Calculated properties

At the r²SCAN+rVV10 level, Mn2BaSb2 (I4/mmm) shows a field gradient Vzz (Ba) of -1.41 ×10²¹ V/m², a field gradient's asymmetry (Ba) of 0.00, a quadrupole coupling size (Ba) of 8.03 MHz, a highest NQR line (Ba) of 4.01 MHz, a field gradient Vzz (Mn) of 1.57 ×10²¹ V/m² and a field gradient's asymmetry (Mn) of 0.00.
At the r2SCAN meta-GGA level, AgBa2LiO4 (P4/mmm) shows an energy above hull of 30 meV/atom, a cohesive energy of 4.39 eV/atom and a density of 5.89 g/cm³.